DFT-r2SCAN gives TeSO4 (Cc) a refractive index with the optical electric field at polar angle 42° from the z-axis and azimuthal angle 180° from the x-axis of 1.820, an index of refraction for b-polarized light of 2.052 and a refractive index with the optical electric field at polar angle 48° from the z-axis and azimuthal angle 0° from the x-axis of 2.085.

r2SCAN+rVV10 gives CsAg2TaTe4 (Ama2) a Ta–Te nearest-neighbor distance of 2.62 angstrom, an Ag–Te nearest-neighbor distance of 2.75 angstrom and a Cs–Te nearest-neighbor distance of 3.78 angstrom.

r2SCAN+rVV10 predicts that C8H20BiCuI5N (P-1) has an effective mass of holes at 4° to the a-axis of 4.0 m_e and a hole mass 5° off the ab-plane normal of 12 m_e.

DFT-r2SCAN gives amorphous Si69Y22Al9 oxide (remark: a learned potential made the glass) a low-frequency dielectric constant of 6.993.

DFT-r2SCAN predicts that ordered In0.25Ga0.25Al0.5P0.75As0.25 (Cm) has a static εr of 11.

r2SCAN+rVV10 predicts that Sc3SI4Br3 (P3m1) has an E above hull of 36 meV atom⁻¹, a crystal binding energy relative to isolated atoms of 4.07 eV per atom, a calculated density of 4.24 g/cm3 and a formation energy with SOC of -1.699 eV per atom.

r2SCAN with HSE06 band edges predicts that the point defect Ta(Hf) in Ba3HfF10 (Cmcm) has a number of unpaired electrons in the +1 charge state of 0.00 and a number of unpaired electrons in the 0 charge state of 1.

r2SCAN+rVV10 with HSE06 band edges gives the point defect La(Hg) in ordered Mg0.5Hg0.5Se (P-4m2) (growth conditions most conducive to defect formation) an energy of defect formation with the Fermi level at the gap centre of 1.02 eV.

r2SCAN+rVV10 with HSE06 band edges predicts that the point defect Mg(Bi) in Bi2S6O21 (P-1) (Wyckoff site 2i, x = 0.34, y = 0.41, z = 0.72) (remark: further charges may be stable) has a number of unpaired electrons in the 0 charge state of 1 and a number of unpaired electrons in the -1 charge state of 0.00.

DFT-r2SCAN gives Nb2IrPd (P4/mmm) a reflectance (λ = 450 nm) of 57 %, a reflectance (λ = 550 nm) of 65 %, a reflectance (λ = 633 nm) of 63 % and a reflectance (λ = 650 nm) of 62 %.

DFT-r2SCAN gives MgZn3Sn2O8 (Imm2) a unit-cell parameter a of 6.019 angstrom, a lattice parameter b of 6.229 angstrom and a unit cell dimension c of 8.680 angstrom.

r2SCAN+rVV10 predicts that La3Ce2ThP6 (C2/m) has a Th–P nearest-neighbor distance of 2.93 angstrom, a Ce–P nearest-neighbor distance of 2.96 angstrom and a La–P nearest-neighbor distance of 3.01 angstrom.

DFT-r2SCAN gives Y2S2Te (P-3m1) a lowest optical-branch frequency at the BZ center (negative for an imaginary mode) of 84.81 cm⁻¹, a mean phonon thermal conductivity κph at a temperature of 300 K of 3.002 W/m·K, a lattice contribution to the thermal conductivity normal to the c axis at 300 K of 2.881 W/m·K, a c-axis component of the lattice thermal conductivity tensor at 300 K of 3.243 W/m·K and a directionally averaged lattice thermal conductivity at 300 K without isotope scattering of 3.032 W/m·K.

r2SCAN+rVV10 predicts that Cs2PtC2(11-20) (P-3m1) covered by Mo2C(010) (Pbcn) (remark: this method failed a lab check: work of separation) has a work of separation of 1.29 J/m2.

r2SCAN+rVV10 predicts that Ag3CuIn4Te8 (P-4) has a one-dimensional rms displacement of Ag atoms at 298 K of 0.178 angstrom, a one-dimensional rms displacement of Cu atoms at 298 K of 0.151 angstrom, a one-dimensional rms displacement of In atoms at 298 K of 0.134 angstrom and a one-dimensional rms displacement of Te atoms at 298 K of 0.131 angstrom.

DFT-r2SCAN predicts that zircon-type YAsO4 (I41/amd) has an average Bader charge of Y of 2.34 e, an average Bader charge of As of 2.85 e and an average Bader charge of O of -1.30 e.

r2SCAN+rVV10 gives FeTaTe2 (P2_1/c) a Te 5p orbital occupancy per atom of 4.3 and an occupied Te 5p band centre relative to EF of -3.69 eV.

r2SCAN+rVV10 gives NaInSe2 (R-3m) a magnetic moment of 0.0 μB/atom.

DFT-PBEsol gives the point defect Ru(Fe) in hexagonal iron monogermanide (1 of 18 replaced) a unit-cell parameter a of 4.922 angstrom, a unit cell dimension c of 3.982 angstrom, a ⟨d⟩ from the doped site to its 10 NNs of 2.518 angstrom and a ΔV/V (per-atom volumes) of 1.417 %.

MACE-MPA-0 (machine-learned potential) predicts that IrCu4Al3 (P3m1) has a bulk modulus of 128 GPa.

r2SCAN with HSE06 band edges gives the point defect Pd(i) in MgPd2PtO6 (Cmmm) (host decomposition products as atomic reservoirs) (remark: further charges may be stable) an energy of defect formation with the Fermi level at the gap centre of 4.72 eV.

DFT-r2SCAN gives LiYZr15O30 (P1) an average volume per atom of 12 A^3/atom.

DFT-r2SCAN predicts that TiMnNiAl (F-43m) (T/K = 300) has a lattice heat conductivity of 39 W/m·K, a κ_lat without phonon-isotope scattering of 46 W/m·K, a κL at 100 nm grain size of 24 W/m·K, a lattice thermal diffusivity of 13 mm²/s, a CV per unit volume of 2.92 MJ/(m³ K) and a mode-heat-capacity-weighted average anharmonic linewidth as a percentage of frequency of 0.26.

Boltzmann equation in r2SCAN gives Ruddlesden-Popper Ba2SnO4 (I4/mmm) a proportion of κL due to wave-like phonon tunnelling at 300 K (Boltzmann equation, r2SCAN) of 3.49 %, a κL anisotropy (max/min) at 300 K from the r²SCAN phonon BTE of 1.34, a lattice contribution to the thermal conductivity along the least conducting axis at 300 K, calculated by solving the BTE with the r²SCAN functional of 4.99 W/m·K, an average relative linewidth ⟨Γ/ω⟩ at 300 K from the r2SCAN phonon Boltzmann equation of 2.32 % and a κl,avg at T = 300 K (r²SCAN) of 6.12 W/m·K.